Simulation summary

At the HSE06+D3(BJ) level, triclinic C<sub>16</sub>H<sub>4</sub>Cl<sub>4</sub>N<sub>4</sub> (P-1) shows an electron effective mass of 3.79 electron masses.